First-principles data

- MgGeN2 (space group R3m), -2.4% isotropic strain within the (0001) plane: PET-MAD-S 1.6 (machine-learned potential) energy relative to the unstrained cell 14.99 meV/atom, mean in-plane stress, positive in tension -8.907 GPa
- Li2O (space group Fm-3m), +2% biaxial strain in the (001) plane, other dimensions held: rigid-ion Morse (force field) energy relative to the unstrained cell 5.349 meV/atom, mean in-plane stress, positive in tension 4.949 GPa
- Sb2S3, two-dimensional (2D) nanosheet, uniaxial strain εxx = +4.8%, x ∥ shortest lattice vector: PBEsol energy relative to the unstrained cell 12.76 meV/atom, uniaxial stress, positive in tension 3.264 N/m
- α-cristobalite SiO2 (space group P41212), -1% uniaxial strain along [001]: PBEsol energy relative to the unstrained cell 0.436 meV/atom, uniaxial stress, positive in tension -0.415 GPa
- AlGa2As3 (space group I-4m2), +2.25% strain applied along the [100] axis: PET-MAD-S 1.6 (machine-learned potential) energy relative to the unstrained cell 3.725 meV/atom, uniaxial stress, positive in tension 2.305 GPa
- rock-salt TiC (space group Fm-3m), (001)-plane biaxial strain: +1.6%, cell clamped out of plane: PET-OMat-S (machine-learned potential) energy relative to the unstrained cell 9.058 meV/atom, mean in-plane stress, positive in tension 8.508 GPa
- Zn2SSe (space group P-4m2), -1% isotropic strain within the (001) plane: LDA energy relative to the unstrained cell 1.284 meV/atom, mean in-plane stress, positive in tension -0.951 GPa
- GaIn2N3 (space group P-3m1), +3% isotropic strain within the (0001) plane: GFN1-xTB (tight binding) energy relative to the unstrained cell 13.97 meV/atom, mean in-plane stress, positive in tension 5.427 GPa
- graphite (C) (space group P63/mmc), -1.2% isotropic strain within the (0001) plane: GFN1-xTB (tight binding) energy relative to the unstrained cell 11.98 meV/atom, mean in-plane stress, positive in tension -19.20 GPa
- body-centered cubic V, (110)-plane biaxial strain: +1.5%, cell clamped out of plane: MEAM (force field) energy relative to the unstrained cell 6.521 meV/atom, mean in-plane stress, positive in tension 4.839 GPa
- rock-salt LiCl (space group Fm-3m), -1.5% isotropic strain within the (110) plane: LDA energy relative to the unstrained cell 2.007 meV/atom, mean in-plane stress, positive in tension -1.419 GPa
- In2Ga2As3P (space group P3m1), +3% biaxial strain in the (10-10) plane: GFN1-xTB (tight binding) energy relative to the unstrained cell 14.96 meV/atom, mean in-plane stress, positive in tension 3.180 GPa